Calculated properties

| compound | space group | method | result | observed |
|---|---|---|---|---|
| BiPaO4 | I41/amd | DFT (r2SCAN) | shear modulus μ 63.9 GPa; Young's modulus of elasticity 173 GPa; Poisson's ratio 0.35; volumetric mass density 10.2 g/cm^3; bulk modulus 196 GPa; elastic anisotropy (universal index) 1.4 | - |
| orthorhombic Mg3MnO4 | Cmmm | r2SCAN+U | shear modulus μ 112 GPa; Young's modulus of elasticity 274 GPa; Poisson's ratio 0.22; volumetric mass density 4.08 g/cm^3; bulk modulus 165 GPa; elastic anisotropy (universal index) 0.16 | - |
| rhombohedral Mg3RuO6 | R-3 | DFT (r2SCAN) | shear modulus μ 62.5 GPa; Young's modulus of elasticity 164 GPa; Poisson's ratio 0.31; volumetric mass density 4.20 g/cm^3; bulk modulus 142 GPa; elastic anisotropy (universal index) 0.62 | - |
| tetragonal MgAl2Se4 | I-42m | r2SCAN+rVV10 | shear modulus μ 21.0 GPa; Young's modulus of elasticity 54.1 GPa; Poisson's ratio 0.29; volumetric mass density 3.76 g/cm^3; bulk modulus 42.3 GPa; elastic anisotropy (universal index) 1.9 | - |
| tetragonal AgGaSnSe4 | I-4 | r2SCAN+rVV10 | shear modulus μ 16.9 GPa; Young's modulus of elasticity 43.5 GPa; Poisson's ratio 0.29; volumetric mass density 5.49 g/cm^3; bulk modulus 33.9 GPa; elastic anisotropy (universal index) 1.2 | AgGaSnSe4 (tetragonal): density = 5.419 g/cm³ (calculated from X-ray cell) |
| SrMg2GeSi | I4mm | DFT (r2SCAN) | shear modulus μ 40.8 GPa; Young's modulus of elasticity 97.6 GPa; Poisson's ratio 0.20; volumetric mass density 3.43 g/cm^3; bulk modulus 53.5 GPa; elastic anisotropy (universal index) 0.12 | - |
| orthorhombic BaSi6N8 | Imm2 | DFT (r2SCAN) | shear modulus μ 115 GPa; Young's modulus of elasticity 282 GPa | - |
| PdRh2Se4 | C2/m | DFT (r2SCAN) | shear modulus μ 30 GPa; Young's modulus of elasticity 80 GPa | - |
| triclinic B2P2O7F2 | P1 | DFT (r2SCAN) | shear modulus μ 33 GPa; Young's modulus of elasticity 74 GPa | - |
| tetragonal Ti4CoAu | P4/mmm | DFT (r2SCAN) | shear modulus μ 68.7 GPa; Young's modulus of elasticity 178 GPa; Poisson's ratio 0.29; volumetric mass density 7.90 g/cm^3; bulk modulus 144 GPa; elastic anisotropy (universal index) 0.67 | - |
| trigonal TiVMo | P3m1 | DFT (r2SCAN) | shear modulus μ 60.2 GPa; Young's modulus of elasticity 162 GPa; Poisson's ratio 0.34; volumetric mass density 7.12 g/cm^3; bulk modulus 170 GPa; elastic anisotropy (universal index) 0.68 | - |
| Zr3SiO8 | I-42m | DFT (r2SCAN) | shear modulus μ 40.1 GPa; Young's modulus of elasticity 114 GPa; Poisson's ratio 0.42; volumetric mass density 5.53 g/cm^3; bulk modulus 226 GPa; elastic anisotropy (universal index) 15 | - |
| triclinic BiAlBr6 | P-1 | r2SCAN+rVV10 | shear modulus μ 6.5 GPa; Young's modulus of elasticity 16.8 GPa; Poisson's ratio 0.28; volumetric mass density 4.57 g/cm^3; bulk modulus 12.5 GPa; elastic anisotropy (universal index) 1.1 | - |
| orthorhombic CaFeOSe | Pnma | DFT (r2SCAN) | shear modulus μ 31 GPa; Young's modulus of elasticity 80 GPa | - |
| Ti3NbC | C2/m | DFT (r2SCAN) | shear modulus μ 60 GPa; Young's modulus of elasticity 160 GPa | - |
| YGa2Ge | P4/mmm | DFT (r2SCAN) | shear modulus μ 33.1 GPa; Young's modulus of elasticity 86.8 GPa; Poisson's ratio 0.31; volumetric mass density 6.43 g/cm^3; bulk modulus 75.8 GPa; elastic anisotropy (universal index) 0.08 | - |